[r2SCAN meta-GGA] Ag3HfBr2F6 (C2/m): ΔEf = -2.15 eV atom⁻¹
[r²SCAN+U] Sr3VSi2O8 (P-3m1): mean V spin moment together with the spin it induces in its surroundings = 3 μB
[r²SCAN with HSE06 band edges] TiTe/ZnO(0001) metal-semiconductor junction (remark: this method failed its lab check): n-SBH = -0.23 eV, p-SBH = 2.73 eV
[r²SCAN with HSE06 band edges] BiSnSbO6 (P-31c), point defect Al_Sn (remark: further charges may be stable): PL FWHM (300 K, electron capture, initial charge 0) = 0.68 eV
[r²SCAN and r²SCAN+rVV10] Sb2Se3 (P2_1/c): static dielectric constant ε0 = 19.5; vs observed: Sb2Se3 (Pnma): static permittivity = 110 (approximate, at 10 GHz)
[PBEsol+U] NaEuAsS4 (Ama2): static dielectric constant ε0 = 10.4
[r²SCAN with spin–orbit coupling] Pb2CdO2F2 (C2/m): spin splitting ΔEVB = 0.00 meV, valence-band linear Rashba/Dresselhaus spin-splitting coefficient = 0.00 eV Å, conduction band spin-splitting energy = 0.00 meV, spin-splitting parameter α of the conduction band = 0.00 eV Å
[r2SCAN meta-GGA] ScHf2Ge2 (P4/mbm): orbital-resolved DOS at EF for Sc 3d (eV⁻¹ per Sc atom) = 0.92, orbital-resolved DOS at EF for Hf 5d (eV⁻¹ per Hf atom) = 0.77, orbital-resolved DOS at EF for Ge 4s (eV⁻¹ per Ge atom) = 0.005, orbital-resolved DOS at EF for Ge 4p (eV⁻¹ per Ge atom) = 0.091
[r2SCAN meta-GGA] AgZn2Ga4 (P1): number of electrons in occupied 4d states per Ag atom = 9.7, Ag 4d-band center vs. EF (occupied states) = -5.45 eV, number of electrons in occupied 3d states per Zn atom = 9.9, Zn 3d-band center vs. EF (occupied states) = -7.82 eV, number of electrons in occupied 4s states per Ga atom = 1.3, Ga 4s-band center vs. EF (occupied states) = -5.97 eV
[r²SCAN+rVV10] Ba3SrCa2Te6 (C2/m): mean vibrational wavenumber of the Ba sublattice = 85 1/cm, mean vibrational wavenumber of the Sr sublattice = 109 1/cm, mean vibrational wavenumber of the Ca sublattice = 143 1/cm, mean vibrational wavenumber of the Te sublattice = 87 1/cm
[r2SCAN meta-GGA] LiB6C (Amm2): mean vibrational wavenumber of the Li sublattice = 391 1/cm, mean vibrational wavenumber of the B sublattice = 730 1/cm, mean vibrational wavenumber of the C sublattice = 841 1/cm
[HSE06 hybrid DFT] Zn3SSe2 (I-4m2): computed minimum direct band gap = 2.564 eV
[r²SCAN+rVV10] LiBaAs (P-6m2): B0 = 38 GPa
[r²SCAN with HSE06 band edges] reidite (ZrSiO4) (I4_1/a), point defect O_i, at the chemical potential limit most favorable to the defect: formation energy at the VBM for charge state +2 = 2.04 eV, formation energy at the VBM for charge state +1 = 2.65 eV, formation energy at the VBM for charge state 0 = 3.85 eV, formation energy at the VBM for charge state -1 = 7.57 eV, formation energy at the VBM for charge state -2 = 10.05 eV
[r²SCAN+rVV10] LuSI (Pmmn): energy above the hull (EAH) = 0.0 meV atom⁻¹, E_coh = 5.04 eV atom⁻¹, density ρ = 5.75 g/cm^3, E_form (SOC) = -1.988 eV atom⁻¹; vs observed: LuSI (hexagonal): density = 5.7 g/cm³ (X-ray density)
[HSEsol] ZrPt3Se5Te3 (P3m1): electronic density of states near the Fermi level (within about 0.4 eV) = 0.254 states/eV per atom